r2SCAN gives Ti3GaC (#65) a net moment of 0.00 μB/formula unit. r2SCAN predicts that Ti2TaCo6Ge3 (#139) has a net moment of 7.00 μB/formula unit. r2SCAN+U+rVV10 predicts that NbMoCl7 (C2/m) has a net moment of 0.00 μB/formula unit. HSE06 gives La2ZnVO6 (R-3) (remark: another spin order may be lower) a net moment of 1.0 μB/formula unit. MS-PBEl predicts that Zr2CoAs2 (#194) (remark: other calculations of this phase find no net moment) has a net moment of 0.89 μB/formula unit. PBEsol predicts that Gd3ScCu16Ga4 (P-43m) (remark: another spin order may be lower) has a net moment of 21.09 μB/formula unit. r2SCAN gives Mg2Zr4O (#12) a net moment of 0.00 μB/formula unit. r2SCAN+U predicts that PbCoGeO4 (#4) (remark: the magnetic order is undecided) has a net moment of 0.00 μB/formula unit. r2SCAN gives Cr2TaNbO8 (Imm2) a net moment of 0.00 μB/formula unit. r2SCAN gives SrAgAl (#59) a net moment of 0.00 μB/formula unit. PBE gives tetragonal YNbO4 (I41/a) a net moment of 0.00 μB/formula unit. PBE+D3 predicts that C4O2N4S2 (#12) has a net moment of 0.00 μB/formula unit. r2SCAN gives BaLaAg10 (#47) a net moment of 0.00 μB/formula unit. HSE06 predicts that BaAg2GeTe4 (#23) has a net moment of 0.00 μB/formula unit. r2SCAN+U predicts that Ra7Ca2Mn3V2O20 (#166) has a net moment of 0.00 μB/formula unit. r2SCAN predicts that CsCl-type CoSi has a net moment of 0.9 μB/formula unit. r2SCAN+rVV10 gives Rb3PS4 (#62) a net moment of 0.00 μB/formula unit. r2SCAN predicts that YCdSn (#194) has a net moment of 0.00 μB/formula unit. optB88-vdW gives HfZr2VTe8 (#10) (remark: another spin order may be lower) a net moment of 1.39 μB/formula unit. r2SCAN gives inverse Heusler Fe2NiSi a net moment of 5.40 μB/formula unit. r2SCAN gives IrPtZn2 (#225) a net moment of 0.00 μB/formula unit. PBEsol gives Cr2Co2NiPt3 (#69) (remark: doubtful; another spin order may be lower) a net moment of 2.23 μB/formula unit. r2SCAN predicts that CeZn2Al2 (I4/mmm) has a net moment of 0.00 μB/formula unit. AM05 gives Mn3CuAu2Sn2 (#38) (remark: another spin order may be lower) a net moment of 10.19 μB/formula unit.